DFT results

When HfPtSi2 [Cmcm, #63] is calculated with DFT-r2SCAN, the E_hull is 94 meV per atom, the cohesive energy of the solid is 6.12 eV/atom, the DOS at E_F is 0.15 per eV per atom, the bare electronic specific heat coefficient γ is 1.40 mJ/(mol K²), the crystallographic density D_x is 11.06 g/cm³ and the E_form (SOC) is -0.774 eV/atom.